Calculated properties

Within DFT (r2SCAN), V2Co4Ni3 (C2/m, monoclinic) is found to have a V-site Vzz of 0.38 ×10²¹ V/m², an EFG asymmetry parameter η at the V site of 0.88, an abs(CQ) for V of 0.473 MHz and a highest V NQR frequency of 0.093 MHz.
C12H8CuI2N2O4 (P21/c, monoclinic) was studied in r2SCAN+rVV10, where its N-site Vzz equals -5.95 ×10²¹ V/m², its EFG asymmetry parameter η at the N site equals 0.19, its abs(CQ) for N equals 2.94 MHz, its highest N NQR frequency equals 2.35 MHz, its Cu-site Vzz equals -4.58 ×10²¹ V/m² and its EFG asymmetry parameter η at the Cu site equals 0.38.
Mg2In (P-1, triclinic) was studied in DFT (r2SCAN), where its In-site Vzz equals 3.26 ×10²¹ V/m², its EFG asymmetry parameter η at the In site equals 0.31, its abs(CQ) for In equals 60.9 MHz and its highest In NQR frequency equals 10.1 MHz.
Dy2MgSi2 (P4/mbm) was studied in DFT (r2SCAN), where its Mg-site Vzz equals -0.25 ×10²¹ V/m², its EFG asymmetry parameter η at the Mg site equals 0.00, its abs(CQ) for Mg equals 1.19 MHz, its highest Mg NQR frequency equals 0.357 MHz, its Si-site Vzz equals -2.60 ×10²¹ V/m² and its EFG asymmetry parameter η at the Si site equals 0.82.
Within DFT (r2SCAN), Sr2Rh2Cu (Immm) is found to have a Cu-site Vzz of -4.06 ×10²¹ V/m², an EFG asymmetry parameter η at the Cu site of 0.96, an abs(CQ) for Cu of 21.6 MHz and a highest Cu NQR frequency of 12.3 MHz.
CuZn2MnS4 (I-42m) was studied in DFT (r2SCAN), where its Cu-site Vzz equals 2.05 ×10²¹ V/m², its EFG asymmetry parameter η at the Cu site equals 0.00, its abs(CQ) for Cu equals 10.9 MHz, its highest Cu NQR frequency equals 5.44 MHz, its Zn-site Vzz equals -0.46 ×10²¹ V/m² and its EFG asymmetry parameter η at the Zn site equals 0.00.
Within DFT (r2SCAN), Y2PdCu3 (Pmm2) is found to have a Pd-site Vzz of 7.28 ×10²¹ V/m², an EFG asymmetry parameter η at the Pd site of 0.23, an abs(CQ) for Pd of 116 MHz and a highest Pd NQR frequency of 34.5 MHz.
RbNb2PS10 (Pc, monoclinic) was studied in DFT (r2SCAN), where its Rb-site Vzz equals 3.16 ×10²¹ V/m², its EFG asymmetry parameter η at the Rb site equals 0.64, its abs(CQ) for Rb equals 10.2 MHz, its highest Rb NQR frequency equals 5.45 MHz, its P-site Vzz equals -2.74 ×10²¹ V/m² and its EFG asymmetry parameter η at the P site equals 0.81.